{"compound": "Ti₃SIBr₆", "space_group": "P3m1", "method": "r2SCAN+U+rVV10", "distance to the convex hull [meV per atom]": 24, "theoretical density [g/cm3]": 4.22, "energy of formation including the spin-orbit interaction [eV atom⁻¹]": -1.353}
{"compound": "Cs2Si2S5", "space_group": "C2/c", "method": "r2SCAN+rVV10", "distance to the convex hull [meV per atom]": 0.0, "E_coh per atom [eV atom⁻¹]": 4.16, "theoretical density [g/cm3]": 2.97}
{"compound": "SrRe2O8", "space_group": "P-3m1", "method": "r2SCAN+rVV10", "distance to the convex hull [meV per atom]": 32, "E_coh per atom [eV atom⁻¹]": 5.87, "theoretical density [g/cm3]": 5.40, "energy of formation including the spin-orbit interaction [eV atom⁻¹]": -2.153, "measured": "SrRe2O8 (phase not stated): density = 4.95 g/cm³"}
{"compound": "Ba₆BiP₃", "space_group": "P2₁/m", "method": "r2SCAN+rVV10", "distance to the convex hull [meV per atom]": 18, "E_coh per atom [eV atom⁻¹]": 3.88, "theoretical density [g/cm3]": 4.66, "energy of formation including the spin-orbit interaction [eV atom⁻¹]": -1.219}
{"compound": "C₁₁H₈BrHgI₂N₃O", "space_group": "C2/m", "method": "r2SCAN+rVV10", "distance to the convex hull [meV per atom]": 264, "E_coh per atom [eV atom⁻¹]": 4.75, "theoretical density [g/cm3]": 3.17, "energy of formation including the spin-orbit interaction [eV atom⁻¹]": -0.083}
{"compound": "Tb₂TeSe₂", "space_group": "Immm", "method": "r2SCAN+rVV10", "remark": "4f levels left out", "distance to the convex hull [meV per atom]": 24, "theoretical density [g/cm3]": 6.29, "energy of formation including the spin-orbit interaction [eV atom⁻¹]": -2.001}
{"compound": "Li₅MnOF₅", "space_group": "P6̄m2", "method": "r2SCAN+U", "distance to the convex hull [meV per atom]": 65, "theoretical density [g/cm3]": 2.69}
{"compound": "Cs₂HgSiF₆", "space_group": "Fm3̄m", "method": "r²SCAN", "distance to the convex hull [meV per atom]": 72, "E_coh per atom [eV atom⁻¹]": 4.19, "theoretical density [g/cm3]": 4.95, "energy of formation including the spin-orbit interaction [eV atom⁻¹]": -3.006}